With r²SCAN, we obtain for tetragonal SmOsSi3 in I4mm, no. 107 a colour CIELAB (L*) of 78, a colour CIELAB (a*) of -1, a colour CIELAB (b*) of -2 and a colour CIELAB (C*) of 2.
Calculations on rhombohedral Sr2CuAu6Si in R-3m, no. 166 with r²SCAN yield a colour CIELAB (L*) of 78, a colour CIELAB (a*) of 6, a colour CIELAB (b*) of 0.00 and a colour CIELAB (C*) of 6.
Calculations on Ag3Zn3Ga2 in C2/m with r²SCAN yield a colour CIELAB (L*) of 90, a colour CIELAB (a*) of 1, a colour CIELAB (b*) of 1 and a colour CIELAB (C*) of 1.
With r2SCAN+rVV10, we obtain for rhombohedral Sc2SbTe in R-3m, no. 166 a colour CIELAB (L*) of 66, a colour CIELAB (a*) of -2, a colour CIELAB (b*) of 0.00 and a colour CIELAB (C*) of 2.
With r²SCAN, we obtain for Hf2SiAs3 in P-4m2 a colour CIELAB (L*) of 75, a colour CIELAB (a*) of 0.00, a colour CIELAB (b*) of -1 and a colour CIELAB (C*) of 1.
With r2SCAN+rVV10, we obtain for monoclinic Ca2GaBiAs in P2_1/m, no. 11 a colour CIELAB (L*) of 67, a colour CIELAB (a*) of 3, a colour CIELAB (b*) of -3 and a colour CIELAB (C*) of 4.
Calculations on monoclinic Hf8C3N2 in C2/m, no. 12 with r²SCAN yield a colour CIELAB (L*) of 75, a colour CIELAB (a*) of -1, a colour CIELAB (b*) of 5 and a colour CIELAB (C*) of 5.
With r²SCAN, we obtain for tetragonal BaTiPt in P4/nmm, no. 129 a colour CIELAB (L*) of 74, a colour CIELAB (a*) of -9, a colour CIELAB (b*) of 6 and a colour CIELAB (C*) of 11.
With r²SCAN, we obtain for rhombohedral HfCu8Au3 in R3m, no. 160 a colour CIELAB (L*) of 81, a colour CIELAB (a*) of 1, a colour CIELAB (b*) of -1 and a colour CIELAB (C*) of 2.
Calculations on monoclinic SeBr2Cl3F6 in C2/m, no. 12 with r2SCAN+rVV10 yield a colour CIELAB (L*) of 60, a colour CIELAB (a*) of 5, a colour CIELAB (b*) of 3 and a colour CIELAB (C*) of 5.
With r²SCAN, we obtain for monoclinic Ho4Ni2InGe4 in C2/m, no. 12 a colour CIELAB (L*) of 76, a colour CIELAB (a*) of 0.00, a colour CIELAB (b*) of 3 and a colour CIELAB (C*) of 3.
Calculations on hexagonal Y3ZnAl3Sn2 in P-62m, no. 189 with r²SCAN yield a colour CIELAB (L*) of 80, a colour CIELAB (a*) of -1, a colour CIELAB (b*) of 1 and a colour CIELAB (C*) of 1.
With r²SCAN, we obtain for hexagonal Hf3Ir2In3 in P-62m, no. 189 a colour CIELAB (L*) of 80, a colour CIELAB (a*) of -3, a colour CIELAB (b*) of 4 and a colour CIELAB (C*) of 5.
With r²SCAN, we obtain for tetragonal Ti2Pt9Zn in P4/mmm, no. 123 a colour CIELAB (L*) of 84, a colour CIELAB (a*) of -2, a colour CIELAB (b*) of 1 and a colour CIELAB (C*) of 3.
With r²SCAN, we obtain for monoclinic Ba3In4Sn2 in C2/m, no. 12 a colour CIELAB (L*) of 73, a colour CIELAB (a*) of 1, a colour CIELAB (b*) of 0.00 and a colour CIELAB (C*) of 1.
With r²SCAN, we obtain for tetragonal Sr2MgCu4Ge3 in P-4m2, no. 115 a colour CIELAB (L*) of 77, a colour CIELAB (a*) of 3, a colour CIELAB (b*) of 10 and a colour CIELAB (C*) of 11.
Calculations on SrSc4Pt5 in P4/mmm with r²SCAN yield a colour CIELAB (L*) of 79, a colour CIELAB (a*) of 0.00, a colour CIELAB (b*) of 22 and a colour CIELAB (C*) of 22.
With r²SCAN, we obtain for orthorhombic Ti2Rh5Al in Pbam, no. 55 a colour CIELAB (L*) of 81, a colour CIELAB (a*) of 1, a colour CIELAB (b*) of -3 and a colour CIELAB (C*) of 3.
With r2SCAN+rVV10, we obtain for La8Ge3SbTe4 in R-3m a colour CIELAB (L*) of 64, a colour CIELAB (a*) of -2, a colour CIELAB (b*) of -2 and a colour CIELAB (C*) of 3.
Calculations on Y2IrGa in P4/mmm with r²SCAN yield a colour CIELAB (L*) of 74, a colour CIELAB (a*) of 0.00, a colour CIELAB (b*) of 0.00 and a colour CIELAB (C*) of 0.00.
Calculations on hexagonal HfZrBiP in P6_3mc, no. 186 with r²SCAN yield a colour CIELAB (L*) of 74, a colour CIELAB (a*) of 0.00, a colour CIELAB (b*) of 2 and a colour CIELAB (C*) of 2.
With r²SCAN, we obtain for orthorhombic Sr2ZnGe3 in Fmmm, no. 69 a colour CIELAB (L*) of 68, a colour CIELAB (a*) of -1, a colour CIELAB (b*) of -9 and a colour CIELAB (C*) of 9.
Calculations on orthorhombic ScNiAl2 in Cmcm, no. 63 with r²SCAN yield a colour CIELAB (L*) of 78, a colour CIELAB (a*) of 0.00, a colour CIELAB (b*) of 5 and a colour CIELAB (C*) of 5.
Calculations on monoclinic AuAlTe in C2/m, no. 12 with r2SCAN+rVV10 yield a colour CIELAB (L*) of 71, a colour CIELAB (a*) of 2, a colour CIELAB (b*) of 0.00 and a colour CIELAB (C*) of 2.